DFT (r2SCAN) run on Mg8RuCu2 in Immm finished: distance to the convex hull = 71 meV/atom, cohesive energy (E_coh) = 2.54 eV atom⁻¹, total density of states (TDOS) at EF = 0.35 per eV per atom, Sommerfeld parameter γ from the bare DOS at EF = 9.1 mJ/(mol K²), crystallographic density Dx = 3.54 g/cm³
DFT (r2SCAN) run on Ca9N2Sn3 in P-3m1 finished: distance to the convex hull = 0.0 meV/atom, cohesive energy (E_coh) = 3.64 eV atom⁻¹, total density of states (TDOS) at EF = 0.47 per eV per atom, Sommerfeld parameter γ from the bare DOS at EF = 15.7 mJ/(mol K²), crystallographic density Dx = 3.44 g/cm³, ΔHf (incl. SOC) = -0.922 eV atom⁻¹
a learned potential, harmonic, on a structure that the potential relaxed and DFT didn't run on BiMoO4 in Cmcm finished: MLIP ratio of the top to the bottom of the first phonon gap (1 if gapless) = 1, MLIP zero-point energy E_ZPE = 62.3 meV/atom, vibrational contribution to the entropy at T = 298 K (ML potential) = 129.0 J/(mol K)
DFT (r2SCAN) run on Ge6LaRu4 in I-42m finished: distance to the convex hull = 57 meV/atom, cohesive energy (E_coh) = 5.20 eV atom⁻¹, total density of states (TDOS) at EF = 0.47 per eV per atom, Sommerfeld parameter γ from the bare DOS at EF = 12.2 mJ/(mol K²), crystallographic density Dx = 8.32 g/cm³
PBEsol+DMFT run on CNNbTa in R3m finished: Sommerfeld coefficient γ = 2.756 mJ/(mol K²)
a learned potential, quasi-harmonic to first order, at constant pressure, without any electrons' part, on a structure that the potential relaxed and DFT didn't run on MoN3Y in C2/c finished: constant-pressure heat capacity at room temperature from a machine-learning potential = 92.0 J/(mol K)
DFT (r2SCAN) run on AlIn3P4 in P-43m finished: CV at 50 K = 48.8 J/(mol K), CV at 100 K = 96.0 J/(mol K), CV at 200 K = 154.4 J/(mol K), CV at 298 K = 176.0 J/(mol K), CV at 600 K = 193.6 J/(mol K), CV at 1000 K = 197.6 J/(mol K)
r²SCAN+rVV10 run on C4H4MnN8O2 in P2_1/c finished: vibrational entropy at 50 K = 28 J/(mol K), vibrational entropy at 100 K = 84 J/(mol K), vibrational entropy at 200 K = 182 J/(mol K), vibrational entropy at 298 K = 264 J/(mol K), vibrational entropy at 600 K = 464 J/(mol K), vibrational entropy at 1000 K = 652 J/(mol K)
DFT (r2SCAN) run on ZrPd15Bi4 in P4/mmm finished: distance to the convex hull = 28 meV/atom, cohesive energy (E_coh) = 4.15 eV atom⁻¹, total density of states (TDOS) at EF = 0.77 per eV per atom, Sommerfeld parameter γ from the bare DOS at EF = 36.2 mJ/(mol K²), crystallographic density Dx = 12.31 g/cm³, ΔHf (incl. SOC) = -0.298 eV atom⁻¹
DFT (r2SCAN) run on Rh5Zn in P4/mmm finished: distance to the convex hull = 46 meV/atom, cohesive energy (E_coh) = 4.88 eV atom⁻¹, total density of states (TDOS) at EF = 1.27 per eV per atom, Sommerfeld parameter γ from the bare DOS at EF = 18.00 mJ/(mol K²), crystallographic density Dx = 11.77 g/cm³
DFT (r2SCAN) run on AsHfPZr in P-6m2 finished: distance to the convex hull = 0.0 meV/atom, cohesive energy (E_coh) = 6.00 eV atom⁻¹, total density of states (TDOS) at EF = 0.25 per eV per atom, Sommerfeld parameter γ from the bare DOS at EF = 2.36 mJ/(mol K²), crystallographic density Dx = 8.17 g/cm³, ΔHf (incl. SOC) = -1.428 eV atom⁻¹
DFT (r2SCAN) run on ZnZr4 in I4/m finished: distance to the convex hull = 78 meV/atom, cohesive energy (E_coh) = 4.90 eV atom⁻¹, total density of states (TDOS) at EF = 0.92 per eV per atom, Sommerfeld parameter γ from the bare DOS at EF = 10.80 mJ/(mol K²), crystallographic density Dx = 6.70 g/cm³
DFT (r2SCAN) run on AlNb6W in Amm2 finished: distance to the convex hull = 44 meV/atom, cohesive energy (E_coh) = 6.37 eV atom⁻¹, total density of states (TDOS) at EF = 0.75 per eV per atom, Sommerfeld parameter γ from the bare DOS at EF = 14.16 mJ/(mol K²), crystallographic density Dx = 9.18 g/cm³, ΔHf (incl. SOC) = -0.098 eV atom⁻¹
r²SCAN+U run on MgO4Ti2 in I4_1/a finished: vibrational entropy at 50 K = 2.8 J/(mol K), vibrational entropy at 100 K = 16.8 J/(mol K), vibrational entropy at 200 K = 63.0 J/(mol K), vibrational entropy at 298 K = 108.5 J/(mol K), vibrational entropy at 600 K = 212.8 J/(mol K), vibrational entropy at 1000 K = 297.5 J/(mol K)
PBEsol+DMFT run on copper(II) sulphide (CuS) in F-43m finished: Sommerfeld coefficient γ = 3.894 mJ/(mol K²)
PET-MAD, harmonic, at constant volume, on a structure that the potential relaxed and DFT didn't run on Na3P3Zn2 in Imma finished: harmonic heat capacity at 298 K by a learned potential = 184.8 J/(mol K)
DFT (r2SCAN) run on MgPd9Ta2 in I4/mmm finished: distance to the convex hull = 51 meV/atom, cohesive energy (E_coh) = 5.03 eV atom⁻¹, total density of states (TDOS) at EF = 0.25 per eV per atom, Sommerfeld parameter γ from the bare DOS at EF = 7.0 mJ/(mol K²), crystallographic density Dx = 12.17 g/cm³, ΔHf (incl. SOC) = -0.481 eV atom⁻¹
r²SCAN+rVV10 run on YSc6Te8 in Fm-3m finished: distance to the convex hull = 47 meV/atom, cohesive energy (E_coh) = 4.72 eV atom⁻¹, total density of states (TDOS) at EF = 0.54 per eV per atom, Sommerfeld parameter γ from the bare DOS at EF = 19.2 mJ/(mol K²), crystallographic density Dx = 5.70 g/cm³, ΔHf (incl. SOC) = -1.399 eV atom⁻¹
DFT (r2SCAN) run on FeN2 in Pnnm finished: vibrational entropy at 50 K = 0.6 J/(mol K), vibrational entropy at 100 K = 4.5 J/(mol K), vibrational entropy at 200 K = 19.5 J/(mol K), vibrational entropy at 298 K = 35.7 J/(mol K), vibrational entropy at 600 K = 75.9 J/(mol K), vibrational entropy at 1000 K = 111.0 J/(mol K)
PBEsol+DMFT run on C14 Cr2Ti, -3% (0001) biaxial strain, out-of-plane dimension fixed finished: Sommerfeld coefficient γ = 5.160 mJ/(mol K²)
PBEsol+DMFT run on IrNiP2Sr in I-4m2, at the lattice parameters of CaIrNiP2 finished: Sommerfeld coefficient γ = 8.775 mJ/(mol K²)
PBEsol+DMFT run on Ir3LaRh2 in Cmmm finished: Sommerfeld coefficient γ = 20.298 mJ/(mol K²)
DFT (r2SCAN) run on Ba2Ir3O10 in C2/m finished: distance to the convex hull = 28 meV/atom, cohesive energy (E_coh) = 5.08 eV atom⁻¹, total density of states (TDOS) at EF = 0.17 per eV per atom, Sommerfeld parameter γ from the bare DOS at EF = 6.0 mJ/(mol K²), crystallographic density Dx = 8.59 g/cm³, ΔHf (incl. SOC) = -1.514 eV atom⁻¹
DFT (r2SCAN) run on Mg2Pt in I4/mcm finished: constant-pressure heat capacity at room temperature = 71.1 J/(mol K), specific heat (300 K) = 0.292 kJ/(kg K), electronic heat capacity = 0.6 J/(mol K)